First-principles data

monoclinic AgBi2GeTe4 (P2/m) was studied in r2SCAN+rVV10, where its mean Bader basin volume (Ag) equals 21.1 Å³, its mean Bader basin volume (Bi) equals 27.9 Å³, its mean Bader basin volume (Ge) equals 21.0 Å³ and its mean Bader basin volume (Te) equals 33.9 Å³.
rhombohedral La2Rh2Zn15 (R-3m) was studied in r²SCAN, where its interband ε2 (3 eV) equals 10 and its interband ε2 (5 eV) equals 7.5.
Within HSE06 with spin–orbit coupling, holes in tetragonal NaCuSe (P4/nmm) is found to have a Seebeck coefficient at 900 K (doping 1e+18 per cm³) of 715 μV/K, a Seebeck coefficient at 900 K (doping 1e+19 per cm³) of 523 μV/K, a Seebeck coefficient at 900 K (doping 1e+20 per cm³) of 330 μV/K and a Seebeck coefficient at 900 K (doping 1e+21 per cm³) of 156 μV/K.
The aluminum vacancy in sapphire (Al2O3) was studied in r2SCAN with HSE06 band edges (remark: further charges may be stable), where its unpaired electrons (charge -1) equals 2, its unpaired electrons (charge -2) equals 1 and its unpaired electrons (charge -3) equals 0.00.
Zr5Si4 (P41212) was studied in r²SCAN, where its superconducting gap equals 0.028 meV, its London penetration depth equals 100 nm, its coherence length equals 1400 nm, its Sommerfeld coefficient with phonon enhancement equals 15 mJ/(K² mol of formula units), its states of both spins at Fermi level equals 0.53 per eV per atom and its plasma energy equals 2.3 eV.
Within r²SCAN, hexagonal Y3CuSnSe7 (P6_3) is found to have an electron effective mass of 0.55 electron masses.
a WSi2 contact to 3C-SiC (100) was studied in r2SCAN with HSE06 band edges (remark: this method failed its lab check), where its electron barrier equals 0.66 eV and its hole barrier equals 1.56 eV.
RbLiS (P4/nmm) was studied in r2SCAN with spin–orbit coupling, where its valence spin splitting equals 0.00 meV, its valence spin splitting coefficient α equals 0.00 eV Å, its conduction spin splitting equals 0.00 meV and its conduction spin splitting coefficient α equals 0.00 eV Å.
Within r²SCAN, monoclinic Y3CoSn (P2_1/m) is found to have a plasma frequency of 1.69 eV, a rms Fermi velocity of 2.54 ×10⁵ m/s, a resistivity times mean free path of 46.9 ×10⁻¹⁶ Ω m², a lowest plasma frequency of 1.36 eV, a highest plasma frequency of 2.16 eV and a resistivity times mean free path along best axis of 30.3 ×10⁻¹⁶ Ω m².
orthorhombic HfZrTiRh (Imm2) was studied in r²SCAN, where its bulk modulus equals 133 GPa.
monoclinic BaUO2(PO4)F (P2_1/c) was studied in r²SCAN, where its highest phonon frequency equals 1143 cm-1, its mean phonon frequency equals 390 cm-1, its Debye temperature of the mean phonon frequency equals 748 K, its widest phonon gap equals 196 cm-1, its zero point energy equals 72.5 meV/atom and its isochoric specific heat at 298 K equals 0.352 J/(g K).
tetragonal Ni12Sn3Bi (P4/mmm) was studied in vdW-DF3-opt1, where its density of states within about 0.4 eV of the Fermi level equals 0.624 states/eV per atom.